First-principles data

With r2SCAN with HSE06 band edges, we obtain for B on Si's site in Al4SiO8 (C2/m) a 0–0 transition energy for electron capture starting from charge state 0 of 4.42 eV, a relaxation energy for electron capture in charge state 0 of 1.40 eV, an average phonon energy ⟨ħω⟩ for electron trapping at a defect of charge 0 of 86 meV, a lower limit of the Huang-Rhys parameter for electron capture at q = 0 of 16.2, a classical barrier for nonradiative electron capture in the 0 charge state of 1.63 eV and a peak emission energy E$_{em}$ for electron capture at charge 0 (if radiative) of 3.02 eV.
With DFT-HSE06, we obtain for Cr replacing Cd in zinc-blende CdTe (F$\bar{4}$3m, No. 216) a ZPL (h⁺ capture at q = -1) of 1.33 eV, a relaxation energy for hole capture in charge state -1 of 0.16 eV, an average phonon energy ⟨ħω⟩ for hole trapping at a defect of charge -1 of 17 meV, a lower bound to the Huang-Rhys S factor for hole capture at a centre in charge state -1 of 9.3, a classical barrier for nonradiative hole capture in charge state -1 of 2.23 eV and a vertical emission energy for radiative hole capture by the -1 state of 1.18 eV.